Calculations on BiSb₃O₄Br₄ (#107) with LDA yield a volume of the unit cell (24 atoms) of 458.0 Å³. Calculations on CoO (#160) with PET-OMat-S (machine-learned potential) yield a volume of the unit cell (hexagonal axes, 6 atoms) of 73.56 Å³. With r²SCAN, we obtain for TmS (Fm-3m) a volume of the unit cell (8 atoms) of 158.3 Å³. Calculations on MgCdO₂ (#166) with r²SCAN yield a volume of the unit cell (hexagonal axes, 12 atoms) of 134.1 Å³ and a volume per atom of 11.18 Å³. With r²SCAN, we obtain for MnRu₅Al₄ (#123) a volume of the unit cell (Z = 1) of 132.6 Å³. Calculations on rock salt NaF with rSCAN yield a volume of the unit cell (8 atoms) of 96.03 Å³ and a volume per atom of 12.00 Å³. Calculations on InAl₅P₂As₄ (#25) with PBEsol yield a volume of the unit cell (Z = 1) of 274.5 Å³. Calculations on Y₁₆Mg₃Ni₄Al (#160) with r²SCAN yield a volume of the unit cell (hexagonal axes) of 1900 Å³ and a number of formula units Z of 3.